orthorhombic Co2Pd6Cu (Fmmm) | r2SCAN | G: 58.7 GPa | elastic modulus (E): 158 GPa | Poisson's ratio (μ): 0.35 | volumetric mass density: 10.9 g/cm3 | bulk modulus of elasticity: 174 GPa | A^U: 1.6
CaTiS3 (Pnma) | r2SCAN | G: 45.8 GPa | elastic modulus (E): 116 GPa | Poisson's ratio (μ): 0.26 | volumetric mass density: 3.07 g/cm3 | bulk modulus of elasticity: 80.8 GPa | A^U: 0.27
tetragonal Hg2GeSe4 (I-4) | r2SCAN+rVV10 | G: 18.1 GPa | elastic modulus (E): 47.0 GPa | Poisson's ratio (μ): 0.30 | volumetric mass density: 7.10 g/cm3 | bulk modulus of elasticity: 37.9 GPa | A^U: 1.2 [expt.: density 7.231 g/cm³ (low-temperature tetragonal, calculated from lattice parameters, X-ray)]
MnRh3Al2 (P-3m1) | r2SCAN | G: 111 GPa | elastic modulus (E): 281 GPa | Poisson's ratio (μ): 0.27 | volumetric mass density: 8.58 g/cm3 | bulk modulus of elasticity: 202 GPa | A^U: 0.06
tetragonal Ca3Ta2O8 (I41/a) | r2SCAN | G: 62 GPa | elastic modulus (E): 161 GPa
triclinic BaSrBiSbO6 (P-1) | r2SCAN | G: 57.0 GPa | elastic modulus (E): 150 GPa | Poisson's ratio (μ): 0.31 | volumetric mass density: 7.09 g/cm3 | bulk modulus of elasticity: 133 GPa | A^U: 0.22
Te2Se (R3m) | r2SCAN+rVV10 | G: 13.3 GPa | elastic modulus (E): 34.5 GPa | Poisson's ratio (μ): 0.29 | volumetric mass density: 5.98 g/cm3 | bulk modulus of elasticity: 25.8 GPa | A^U: 2.1
Sr2Mg4InGa2AlN8 (P2/m) | r2SCAN | G: 67 GPa | elastic modulus (E): 171 GPa
monoclinic Na9RhSi6O18 (Pc) | r2SCAN+rVV10 | G: 59 GPa | elastic modulus (E): 149 GPa
InGeTaO6 (P42nm) | r2SCAN | G: 106 GPa | elastic modulus (E): 276 GPa
orthorhombic Ag5Ge (Cmmm) | r2SCAN | G: 22.2 GPa | elastic modulus (E): 61.9 GPa | Poisson's ratio (μ): 0.40 | volumetric mass density: 9.78 g/cm3 | bulk modulus of elasticity: 98.5 GPa | A^U: 2.7
orthorhombic Hf3B4 (Immm) | r2SCAN | G: 203 GPa | elastic modulus (E): 468 GPa | Poisson's ratio (μ): 0.15 | volumetric mass density: 11.8 g/cm3 | bulk modulus of elasticity: 222 GPa | A^U: 0.13
cubic Ca3Co4Ga4 (I-43m) | r2SCAN | G: 40.5 GPa | elastic modulus (E): 103 GPa | Poisson's ratio (μ): 0.27 | volumetric mass density: 5.25 g/cm3 | bulk modulus of elasticity: 74.8 GPa | A^U: 0.01
tetragonal BiAl2S4 (P4/nnc) | r2SCAN | G: 21 GPa | elastic modulus (E): 50 GPa
cubic NdSb (Fm-3m) | r2SCAN+rVV10 | G: 37.6 GPa | elastic modulus (E): 93.7 GPa | Poisson's ratio (μ): 0.25 | volumetric mass density: 6.84 g/cm3 | bulk modulus of elasticity: 61.7 GPa | A^U: 1.5
PtInGe (F-43m) | r2SCAN | G: 22 GPa | elastic modulus (E): 63 GPa